Simulation summary

formula; symmetry; functional; result
Cl4CsHgLi; P2_1/m; r2SCAN+rVV10; "EFG tensor eigenvalue Vzz for Cs -3.00 ×10²¹ V/m²; electric field gradient asymmetry η at the cesium nucleus 0.07; magnitude of the Cs quadrupole coupling constant 0.249 MHz; highest Cs NQR frequency 0.053 MHz; electric field gradient asymmetry η at the lithium nucleus 0.31"
Pt4Sc5Zr; P4/mmm; r²SCAN; "EFG tensor eigenvalue Vzz for Zr 5.50 ×10²¹ V/m²; electric field gradient asymmetry η at the zirconium nucleus 0.00; magnitude of the Zr quadrupole coupling constant 23.4 MHz; highest Zr NQR frequency 7.03 MHz"
NbOIBrCl; C2; r2SCAN+rVV10; "EFG tensor eigenvalue Vzz for Nb -22.7 ×10²¹ V/m²; electric field gradient asymmetry η at the niobium nucleus 0.14; magnitude of the Nb quadrupole coupling constant 176 MHz; highest Nb NQR frequency 29.2 MHz; EFG tensor eigenvalue Vzz for O -1.70 ×10²¹ V/m²; electric field gradient asymmetry η at the oxygen nucleus 0.36"
Fr5H3I2; C2/m; r2SCAN+rVV10; "EFG tensor eigenvalue Vzz for I 1.61 ×10²¹ V/m²; electric field gradient asymmetry η at the iodine nucleus 0.31; magnitude of the I quadrupole coupling constant 26.8 MHz; highest I NQR frequency 7.91 MHz"
Ag3Bi2FrK2; R-3m; r2SCAN+rVV10; "EFG tensor eigenvalue Vzz for Fr -4.45 ×10²¹ V/m²; electric field gradient asymmetry η at the francium nucleus 0.00; EFG tensor eigenvalue Vzz for K 1.73 ×10²¹ V/m²; electric field gradient asymmetry η at the potassium nucleus 0.00; magnitude of the K quadrupole coupling constant 2.53 MHz; highest K NQR frequency 1.26 MHz"
CuLa3O2S3; Pnma; r²SCAN; "EFG tensor eigenvalue Vzz for Cu -2.58 ×10²¹ V/m²; electric field gradient asymmetry η at the copper nucleus 0.66; magnitude of the Cu quadrupole coupling constant 13.7 MHz; highest Cu NQR frequency 7.34 MHz"
C20H16Cu2N4O21V8; P-1; r2SCAN+rVV10; "EFG tensor eigenvalue Vzz for Cu -10.4 ×10²¹ V/m²; electric field gradient asymmetry η at the copper nucleus 0.13; magnitude of the Cu quadrupole coupling constant 55.6 MHz; highest Cu NQR frequency 27.9 MHz"
Pt2RhYZn3Zr2; Amm2; r²SCAN; EFG tensor eigenvalue Vzz for Rh 2.34 ×10²¹ V/m²